First-principles data

Task: estimate the GGA-PBEsol result for Al₃GaInSb₅ in R3m, #160.
Answer: cell volume V (hexagonal axes, 30 atoms) 902.9 Å³ and volume per atom 30.10 Å³

Q: What does SevenNet-l3i5 (machine-learned potential) give for Hf4Ta4MnRu7 in P-43m?
A: The cell volume V (16 atoms) is 262.7 Å³.

Task: estimate the BEEF-vdW result for MoPt₃ in P4/mmm, #123.
Answer: cell volume V 62.95 Å³, number of formula units Z 1 and volume per atom 15.74 Å³

Q: What does rigid-ion Morse (force field) give for MgZn3O4 in P-43m?
A: The cell volume V is 94.14 Å³ and the number of formula units Z is 1.

Q: What does r2SCAN+D4 give for CN₂Zn in Cm, #8?
A: The cell volume V is 484.8 Å³, the number of formula units Z is 10 and the volume per atom is 12.12 Å³.

Q: What does Stillinger-Weber (force field) give for Cd₂S₃Zn in I4̄m2, #119?
A: The cell volume V is 276.0 Å³ and the number of formula units Z is 2.

Task: estimate the LDA result for IrPdSi₂ in P4mm, #99.
Answer: cell volume V 54.10 Å³ and number of formula units Z 1

Q: What does r²SCAN give for cubic La₂O₃ in Ia3̄, #206?
A: The cell volume V (Z = 16) is 1473 Å³ and the volume per atom is 18.42 Å³.

Task: estimate the r2SCAN+rVV10 result for BeF₄KLi in C2/c, #15.
Answer: cell volume V 859.6 Å³ and number of atoms in the cell 56

Task: estimate the PET-MAD-S 1.6+D3(BJ) (machine-learned potential) result for zinc-blende AlSb.
Answer: cell volume V (8 atoms) 232.9 Å³

Task: estimate the GGA-PBEsol result for VTa2Nb2 in C2/m.
Answer: cell volume V 167.4 Å³ and number of atoms in the cell 10

Q: What does GGA-PBEsol give for Ge₄Zr₃ in Cmcm, #63?
A: The cell volume V is 512.0 Å³ and the number of formula units Z is 4.

Task: estimate the GGA-PBE result for ordered Ti₀.₂₅Zr₀.₇₅O₂ in Amm2, #38.
Answer: cell volume V (24 atoms) 270.1 Å³ and volume per atom 11.26 Å³

Q: What does GGA-PBEsol give for BPt₂ in P4/mmm, #123?
A: The cell volume V is 38.35 Å³ and the number of atoms in the cell is 3.

Q: What does PET-OMAD-S (machine-learned potential) give for Ga4Sb3Bi in P-4m2?
A: The cell volume V is 234.0 Å³ and the number of formula units Z is 1.

Task: estimate the HSE result for CsS₂Sb in P2₁/c, #14.
Answer: cell volume V (16 atoms) 556.6 Å³

Task: estimate the GGA-PBE result for AgSb₂Y in P4/nmm, #129.
Answer: cell volume V 200.3 Å³ and number of formula units Z 2

Task: estimate the r2SCAN+rVV10 result for AgInTe₄Zn₂ in I4̄, #82.
Answer: cell volume V 489.8 Å³ and number of formula units Z 2

Task: estimate the r²SCAN result for monoclinic HO₂Y.
Answer: cell volume V 88.32 Å³ and number of atoms in the cell 8

Q: What does LDA give for Pt2Co2Ga3Al3 in Pm?
A: The cell volume V is 142.2 Å³ and the number of atoms in the cell is 10.

Q: What does vdW-DF3-opt2 give for ordered Ba₀.₅Sr₀.₅Mg in P4/mmm, #123?
A: The cell volume V is 150.7 Å³ and the number of atoms in the cell is 4.

Task: estimate the r²SCAN result for HgSe₄Zn₃ in P3m1, #156.
Answer: cell volume V 194.5 Å³, number of formula units Z 1 and volume per atom 24.32 Å³

Task: estimate the r²SCAN result for AcCuPuO6 in C2.
Answer: cell volume V (Z = 2) 269.5 Å³ and volume per atom 14.97 Å³

Q: What does r²SCAN give for Hf₇NiO₁₆Sr in P1, #1?
A: The cell volume V (25 atoms) is 310.5 Å³.

Task: estimate the SCAN result for CsNa₂Sb in Fm3̄m, #225.
Answer: cell volume V (Z = 4) 521.3 Å³

Task: estimate the PET-OMat-S (machine-learned potential) result for AlGaNP in P3m1, #156.
Answer: cell volume V (Z = 2) 127.8 Å³ and volume per atom 15.98 Å³

Task: estimate the MACE-MPA-0 (machine-learned potential) result for GaLaSiY in Amm2, #38.
Answer: cell volume V (8 atoms) 198.4 Å³ and volume per atom 24.80 Å³

Q: What does AM05 give for OsSi₂ in Fm3̄m, #225?
A: The cell volume V (Z = 4) is 181.9 Å³.

Task: estimate the r²SCAN result for AgO₃Te in P2₁/m, #11.
Answer: cell volume V (Z = 4) 275.6 Å³

Task: estimate the GGA-PBE result for Ga-jadeite (GaNaO₆Si₂).
Answer: cell volume V 436.8 Å³, number of atoms in the cell 40 and volume per atom 10.92 Å³

Q: What does MACE-MPA-0 (machine-learned potential) give for AgCu₂InSn₈ in I4/mmm, #139?
A: The cell volume V is 626.9 Å³ and the number of atoms in the cell is 24.

Q: What does MS2 give for BaMn₂Sb₂ in I4/mmm, #139?
A: The cell volume V (10 atoms) is 269.7 Å³.